DFT results

tolbachite (copper(II) chloride), two-dimensional (2D) nanosheet, layer count 2; r²SCAN+D3(BJ); surface EA: 6.36 eV
Ti6Zn7 in R-3m, no. 166; DFT-r2SCAN; N_3d(EF) of Ti in states/(eV·Ti atom): 0.97; N_3d(EF) of Zn in states/(eV·Zn atom): 0.014
C18H14Cl2OTi in P-1, no. 2; r²SCAN+rVV10; energy above the ground-state hull: 168 meV/atom; cohesive energy: 5.28 eV atom⁻¹; D_calc: 1.57 g/cm^3
Zr3Au4Al2 in C2/m, no. 12; DFT-r2SCAN; mean net atomic charge of Zr from Bader analysis: 1.46 e; mean net atomic charge of Au from Bader analysis: -1.77 e; mean net atomic charge of Al from Bader analysis: 1.37 e